Computed values

At the r2SCAN meta-GGA level, magnesium heptaboride (MgB7) (Imma) shows a total magnetic moment per atom of 0.00 Bohr magnetons per atom.